Computed values

Task: estimate the r²SCAN+rVV10 result for TlPmCdCl6 [P-31c].
Answer: electron mass (in the ab plane) 0.69 m_e and electron mass (along c) 1.6 m_e

Task: estimate the r²SCAN+U result for Cs3Cd2MnF9 [P-3m1].
Answer: electron mass (in the ab plane) 0.47 m_e and electron mass (along c) 0.50 m_e

Task: estimate the DFT-r2SCAN result for Ca(AsF6)F [P-1].
Answer: electron mass (at 10° from [011]) 0.95 m_e, electron mass (at 6° from [11−1]) 1.1 m_e and electron mass (at 22° from the normal to the bc plane) 1.2 m_e

Q: What does DFT-r2SCAN give for SrPtTeO6 [P312]?
A: The electron mass (in the ab plane) is 2.2 m_e and the electron mass (along c) is 8.8 m_e.

Q: What does DFT-r2SCAN give for Li2MgHfO4 [I-4m2]?
A: The electron mass (in the ab plane) is 0.42 m_e and the electron mass (along c) is 10 m_e.

Task: estimate the r²SCAN+rVV10 result for K5PdAuO2 [P4/mmm].
Answer: electron mass (in the ab plane) 0.48 m_e and electron mass (along c) 2.3 m_e

Task: estimate the r²SCAN+rVV10 result for La2YScSe6 [P2_1/c].
Answer: electron mass (along b) 1.0 m_e, electron mass (at 12° from the normal to the ab plane) 2.0 m_e and electron mass (at 12° from a) 3.4 m_e

Q: What does DFT-r2SCAN give for I2O5 [P21/c]?
A: The electron mass (normal to the bc plane) is 0.53 m_e, the electron mass (along c) is 1.3 m_e and the electron mass (along b) is 1.7 m_e.

Q: What does DFT-r2SCAN give for Na7PaO6 [R3]?
A: The electron mass (in the ab plane) is 0.65 m_e and the electron mass (along c) is 0.63 m_e.

Q: What does r²SCAN+rVV10 give for C8H14N4OS [P-1]?
A: The electron mass (at 4° from [1−10]) is 6.2 m_e, the electron mass (at 23° from [111]) is 25 m_e and the electron mass (at 17° from the normal to the ab plane) is 44 m_e.

Task: estimate the r²SCAN+U+rVV10 result for Pb2MnI6 [P-31m].
Answer: electron mass (in the ab plane) 0.34 m_e and electron mass (along c) 1.9 m_e

Task: estimate the r²SCAN+rVV10 result for Tl3Bi2InS6 [C2/m].
Answer: electron mass (at 10° from [101]) 0.19 m_e, electron mass (along b) 0.27 m_e and electron mass (at 16° from [10−1]) 0.29 m_e

Q: What does r²SCAN+U give for Pb2VOF6 [C2/c]?
A: The electron mass (at 13° from the normal to the ab plane) is 5.4 m_e, the electron mass (along b) is 11 m_e and the electron mass (at 13° from a) is 12 m_e.

Q: What does r²SCAN+rVV10 give for MgHgTe2 [P3m1]?
A: The electron mass (in the ab plane) is 0.29 m_e and the electron mass (along c) is 0.40 m_e.

Task: estimate the DFT-r2SCAN result for CsLuNb6Cl18 [P-31c].
Answer: electron mass (in the ab plane) 33 m_e and electron mass (along c) 3.7 m_e

Task: estimate the DFT-r2SCAN result for Ca4ZrN4 [P-1].
Answer: electron mass (at 6° from [1−10]) 0.39 m_e, electron mass (at 10° from [111]) 0.45 m_e and electron mass (at 8° from [11−1]) 0.64 m_e

Task: estimate the r²SCAN+rVV10 result for Na3Y2USe6 [C2/m].
Answer: electron mass (along a) 0.38 m_e, electron mass (along b) 0.39 m_e and electron mass (normal to the ab plane) 0.64 m_e

Q: What does r²SCAN+rVV10 give for C15H17O4P [P2_1]?
A: The electron mass (along a) is 1.5 m_e and the electron mass (along b) is 7.3 m_e.

Q: What does DFT-r2SCAN give for SrCaIn4O8 [R3m]?
A: The electron mass (in the ab plane) is 0.25 m_e and the electron mass (along c) is 0.23 m_e.

Q: What does DFT-r2SCAN give for ScNbRh2Bi2 [Pmn2_1]?
A: The electron mass (along c) is 0.47 m_e, the electron mass (along a) is 1.1 m_e and the electron mass (along b) is 1.8 m_e.

Task: estimate the DFT-r2SCAN result for Y2(CN2)NCl [Cmmm].
Answer: electron mass (along b) 0.66 m_e, electron mass (along c) 0.85 m_e and electron mass (along a) 1.0 m_e

Q: What does r²SCAN+rVV10 give for Fr2PBr5 [I4mm]?
A: The electron mass (in the ab plane) is 0.64 m_e and the electron mass (along c) is 1.2 m_e.

Q: What does DFT-r2SCAN give for BiSc(PO4)2 [P-3m1]?
A: The electron mass (in the ab plane) is 1.8 m_e and the electron mass (along c) is 2.4 m_e.

Q: What does r²SCAN+rVV10 give for Cs2MnP2Se6 [P21/c]?
A: The electron mass (at 14° from a) is 1.0 m_e, the electron mass (along b) is 3.4 m_e and the electron mass (at 14° from the normal to the ab plane) is 9.1 m_e.